DFT results

HSE run on EuAl2Si2O8 (P-3) finished: computed lowest direct bandgap = 2.99 eV
HSE run on LiSr2Zn2GaN4 (P2_1, #4) finished: computed lowest direct bandgap = 2.07 eV, computed fundamental gap including spin–orbit effects = 2.07 eV
HSE run on C4H10Co2Cs2O12P4 (P2_1/c, #14) finished: computed lowest direct bandgap = 5.34 eV
HSE run on FrPrTe2 (R-3m, #166) (remark: 4f levels left out) finished: computed lowest direct bandgap = 2.58 eV, computed fundamental gap including spin–orbit effects = 1.60 eV, computed minimum direct band gap with spin-orbit coupling = 2.29 eV
HSE run on K2NdSmS4 (P2/m, #10) (remark: 4f levels left out) finished: computed lowest direct bandgap = 3.12 eV
r²SCAN+U run on In3CrO6 (R-3) finished: computed lowest direct bandgap = 1.84 eV
r²SCAN+rVV10 run on TiP3N6 (P2_12_12, #18) finished: computed lowest direct bandgap = 0.94 eV
HSE06+D3 run on GeSb2Se4 (R3m) finished: computed lowest direct bandgap = 0.29 eV, computed fundamental gap including spin–orbit effects = 0.00 eV, calculated density = 6.00 g/cm3, energy relative to the most stable decomposition products = 40 meV per atom